Calculated properties

We ran DFT (r2SCAN) on rossite CaV2O6·4H2O(001) (outermost layer H, subsurface H and O) and found that its outward relaxation of surface H atoms relative to the slab center is 0.06 Å.
We ran AM05 on Pt8Ge [I4/mmm] (on the lattice of Ru8Ge) and found that its density of states within about 0.2 eV of the Fermi energy is 0.885 states/eV per atom.
When monoclinic F6 Pd1 Rh1 [P21/c] is calculated with DFT (r2SCAN), the ratio of bulk modulus to shear modulus is 2.18, the v_l is 3.93 km s⁻¹, the transverse sound velocity is 2.10 km s⁻¹, the average speed of sound is 2.34 km s⁻¹, the Debye temperature T_D is 300 K and the κ_min is 0.84 W m-1 K-1.
We ran DFT (r2SCAN) on monoclinic O3 Pb1 Ti1 [P21/m] ((100)-plane biaxial strain: +3%, cell clamped out of plane) and found that its calculated direct gap E_g,dir is 3.485 eV.
When tetragonal Ge1 Sm1 Ti1 [I4/mmm] is calculated with DFT (r2SCAN) (remark: metallic, and in good metals electrons carry most of the heat), the ratio of bulk modulus to shear modulus is 1.57, the v_l is 4.84 km s⁻¹, the transverse sound velocity is 2.84 km s⁻¹, the average speed of sound is 3.15 km s⁻¹, the Debye temperature T_D is 334 K and the κ_min is 0.74 W m-1 K-1.
We ran r²SCAN+rVV10 on Ca2Sc3Sb4 [P21/c] and found that its mean atoms-in-molecules (AIM) charge on Ca is 1.38 e, its mean atoms-in-molecules (AIM) charge on Sc is 1.49 e and its mean atoms-in-molecules (AIM) charge on Sb is -1.81 e.
When triclinic Mg2 O12 Zr5 [P-1] is calculated with hybrid DFT (HSE06), the calculated minimum direct band gap is 5.72 eV.
We ran r²SCAN+rVV10 on TaOSe [P21/c] and found that its ΔE_hull is 95 meV/atom, its cohesive energy of the solid is 6.48 eV/atom, its crystal density is 8.41 g/cm^3 and its SOC-corrected formation energy is -1.847 eV/atom.
We ran hybrid DFT (HSE06) on rhombohedral Cu4 Hf7 S16 [R-3m] and found that its calculated band gap is 0.94 eV.
We ran r²SCAN+rVV10 on monoclinic Br2 Cl4 Cs2 Pa1 [C2/m] and found that its μ_Pa is 0.92 Bohr magnetons.
We ran HISS on orthorhombic O5 Ru1 W1 [Amm2] and found that its atomic volume is 12.6 Å3/atom.
We ran r²SCAN+rVV10 on Rb2AcNpTe4 [P2/m] and found that its calculated band gap is 1.32 eV.
We ran DFT (r2SCAN) on trigonal O6 Pd1 Ru2 [P321] and found that its mean atoms-in-molecules (AIM) charge on Pd is 1.43 e, its mean atoms-in-molecules (AIM) charge on Ru is 1.95 e and its mean atoms-in-molecules (AIM) charge on O is -0.89 e.
We ran DFT (r2SCAN) on orthorhombic Ge1 S4 Sc6 [Cmcm] and found that its elastic stiffness constant C55 is 51.3 GPa and its elastic stiffness constant C66 is 80.9 GPa.
When hexagonal Mo2 Zr1 [P63/mmc] is calculated with DFT (r2SCAN), the ρ × λ (worst axis) is 14.3 ×10⁻¹⁶ Ω m².
When triclinic C10H8O5 [P-1] is calculated with r²SCAN+rVV10, the elastic stiffness constant C45 is -5.7 GPa, the elastic stiffness constant C46 is -4.1 GPa and the elastic stiffness constant C56 is 2.2 GPa.